Simulation summary

Sr₄Zr₃SnO₁₂ (P4/m) / rigid-ion Morse (force field) / volume of the unit cell 278.8 Å³ / number of atoms in the cell 20
CdMg₄S₄Te (R3m) / PBEsol+D3(BJ) / conventional cell volume (hexagonal axes) 733.6 Å³ / number of atoms in the cell 30
Gd₂Te₃ (gadolinium sesquitelluride) (Pnma) / r²SCAN+rVV10 / volume of the unit cell 615.0 Å³ / number of atoms in the cell 20 / volume per atom 30.75 Å³
ZnY₂Pd₃ (P4/mmm) / LDA / unit cell volume 107.3 Å³ / number of formula units Z 1
Na4NiPdCr2F14 (C2/m) / PET-OMat-S (machine-learned potential) / volume of the conventional unit cell (44 atoms) 593.6 Å³ / volume per atom 13.49 Å³
NbTaO₄ (Pmn2₁) / PBE / unit cell volume 144.5 Å³ / number of formula units Z 2 / volume per atom 12.04 Å³
Cs₄Bi₃SbN₄ (Cm) / PBEsol (remark: doubtful: the cell isn't fully relaxed) / volume of the unit cell 866.2 Å³ / number of formula units Z 2
Ag₂HgSnS₄ (I4̄2m) / PBE0-1/3 / unit cell volume 395.0 Å³ / number of atoms in the cell 16 / volume per atom 24.69 Å³
Mg₂Cd₂S₃Se (Pmmm) / r²SCAN+D4 / cell volume V (8 atoms) 157.1 Å³
KAuTe (P6̄m2) / r2SCAN / unit cell volume 95.04 Å³ / number of atoms in the cell 3 / volume per atom 31.68 Å³
CaCu5-type YCu₅ / PBEsol / volume of the conventional unit cell (6 atoms) 85.66 Å³ / volume per atom 14.28 Å³
SnPb₂Se₂Te (P3̄m1) / PBE / cell volume 186.5 Å³ / number of atoms in the cell 6 / volume per atom 31.08 Å³
Ga₃Al₃Sb₂PAs₃ (Cm) / r2SCAN / cell volume V 582.8 Å³ / number of atoms in the cell 24 / volume per atom 24.28 Å³
VNiGe (P6̄m2) / PET-OMAD-S (machine-learned potential) / cell volume 37.45 Å³ / number of atoms in the cell 3 / volume per atom 12.48 Å³
Hf₅C₄N (Immm) / PET-OMat-S (machine-learned potential) / unit cell volume (20 atoms) 247.3 Å³ / volume per atom 12.37 Å³
ThZr₄Ti₂TcSe₁₆ (C2/m) / r²SCAN+rVV10 / unit cell volume 1217 Å³ / number of atoms in the cell 48 / volume per atom 25.36 Å³